V-Cr-Mn compound V4CrMn (P4/mmm) by PBEsol+DMFT => Sommerfeld coefficient γ 16.314 mJ/(mol K²)
CoTe5 (cobalt telluride) (P2/m) by PBEsol+DMFT => Sommerfeld coefficient γ 10.386 mJ/(mol K²)
V-Ir compound VIr (C2/m) by PBEsol+DMFT => Sommerfeld coefficient γ 6.734 mJ/(mol K²)
Fe2PdAl2B2 (Cmmm), -2.4% biaxial strain in the (001) plane by PBEsol+DMFT => Sommerfeld coefficient γ 28.609 mJ/(mol K²)
Nb2NiSi2 (niobium nickel silicide) (C2/m) by PBEsol+DMFT => Sommerfeld coefficient γ 3.025 mJ/(mol K²)
Co21Ga2B6 (cobalt gallium boride) (Fm-3m) by PBEsol+DMFT => Sommerfeld coefficient γ 219.94 mJ/(mol K²)
Fe2Co2Al3Si (P4/mmm) by PBEsol+DMFT => Sommerfeld coefficient γ 30.864 mJ/(mol K²)
Ti-Mo-Co-Ga compound TiMoCo3Ga3 (P-4m2) by PBEsol+DMFT => Sommerfeld coefficient γ 15.144 mJ/(mol K²)